* orthorhombic CuSrO2: PBE cell volume V (Z = 4) 236.0 Å³
* CoRh5 [P-3m1]: PET-OMat-S (machine-learned potential) cell volume V 81.77 Å³, number of atoms in the cell 6, volume per atom 13.63 Å³
* AuSr2N [Cmcm]: r2SCAN cell volume V 375.8 Å³, number of formula units Z 4
* Na2BePbP2 [P3m1]: PET-OMAD-S (machine-learned potential) cell volume V 128.3 Å³, number of formula units Z 1
* B2NP [P3m1]: PBE cell volume V 35.41 Å³, number of atoms in the cell 4
* Zn2HfGeW2O12 [Pnc2]: r²SCANh cell volume V 389.2 Å³, number of formula units Z 2
* GaMnSm3S7 [P6_3]: r2SCAN cell volume V (24 atoms) 519.6 Å³
* V2SrO6 [C2/m]: PBEsol cell volume V 293.2 Å³, number of atoms in the cell 18
* CuSbS [Pmn2_1]: r2SCAN cell volume V (6 atoms) 117.9 Å³
* AuCu3-type In3Sc [Pm-3m]: PW91 cell volume V 93.71 Å³, number of formula units Z 1, volume per atom 23.43 Å³
* vacancy-ordered double perovskite Rb2PdCl6 [Fm-3m]: WC cell volume V (Z = 4) 954.4 Å³, volume per atom 26.51 Å³
* Mg2CdOTe2 [C222]: PBEsol cell volume V 268.9 Å³, number of formula units Z 2